Q: What does r²SCAN give for Y<sub>12</sub>Ni<sub>5</sub>Bi (Immm, #71)?
A: The plasma frequency is 1.61 eV, the rms Fermi velocity ⟨v_F²⟩^(1/2) is 1.69 ×10⁵ m/s, the resistivity–mean free path product (ρλ) is 35.8 ×10⁻¹⁶ Ω m², the min. plasma freq. is 1.47 eV, the ħω_p (max) is 1.74 eV and the ρλ product along the best axis is 31.0 ×10⁻¹⁶ Ω m².

Q: What does r²SCAN give for Tb<sub>3</sub>OsO<sub>7</sub> (Cmcm, #63) (remark: 4f levels left out; 4f moments left out)?
A: The linear pressure coefficient of E<sub>g</sub> is -12.9 meV/GPa, the computed volume deformation potential of the band gap a<sub>V</sub> is 1.97 eV, the computed dE_g^dir/d ln V is 1.78 eV, the slope of ln(magnetic moment) vs. ln(volume) is -0.12 and the K is 153 GPa.

Q: What does r²SCAN give for Ce<sub>6</sub>Mg<sub>23</sub>C (Fm-3m, #225)?
A: The wavelength of the dip in R(λ) is 520 nm and the R at the reflectance dip is 61 %.

Task: estimate the PBEsol result for AgRbSn<sub>2</sub>O<sub>3</sub> (R-3m, #166).
Answer: computed VBM–CBM gap 0.62 eV